Compound, Space group, System, Functional, Result
ZnPt3Pd2, "Fddd, no. 70", -, r2SCAN, average Pd Bader charge -0.02 e; average Pt Bader charge -0.23 e; average Zn Bader charge 0.71 e
AlGa3Sn4S4, Pm, at 3 GPa, HSE06, calculated E_gap 0.00 eV
C4H4N8, "P2_1/c, no. 14", -, r2SCAN+rVV10, average C Bader charge 1.06 e; average H Bader charge 0.19 e; average N Bader charge -0.63 e
Cs2CuI2Cl4, I4/mmm, -, r2SCAN+rVV10, depth of the other spin channel's band edge below the valence band maximum 0.25 eV; spin splitting between the conduction band edges 0.03 eV